Calculated properties

crystal & space group & method & result \\
\hline
monoclinic CsAgYCl₆ & C2 & r2SCAN+rVV10 & conduction-band density-of-states effective mass 13 m_e; electron effective density of states (Nc) at 300 K 1.1e+21 per cm³; energy difference from the first conduction band to the next with the same spin 4.14 eV; hole effective mass 8.6 m_e; hole density-of-states effective mass 6.9 m_e; effective density of states in the valence band at 300 K 4.5e+20 per cm³ \\
Cs2PtF6 & Fm-3m & r²SCAN & conduction-band density-of-states effective mass 6.6 m_e; electron effective density of states (Nc) at 300 K 4.2e+20 per cm³; energy separation between the two lowest conduction bands 0.14 eV; hole effective mass 48 m_e; valence-band separation Ev1 − Ev2 0.00 eV \\
rhombohedral Rb₄MgF₆ & R3̄c & r²SCAN & conduction-band density-of-states effective mass 0.55 m_e; electron effective density of states (Nc) at 300 K 1e+19 per cm³; energy separation between the two lowest conduction bands 1.29 eV; hole effective mass 21 m_e; hole density-of-states effective mass 19 m_e; effective density of states in the valence band at 300 K 2.1e+21 per cm³ \\
BaYb6Si7O24 & P21/m & r²SCAN & conduction-band density-of-states effective mass 21 m_e; electron effective density of states (Nc) at 300 K 2.3e+21 per cm³; energy difference from the first conduction band to the next with the same spin 0.00 eV; energy of the opposite-spin conduction band minimum above the CBM 0.03 eV; hole effective mass 20 m_e; hole density-of-states effective mass 9.6 m_e \\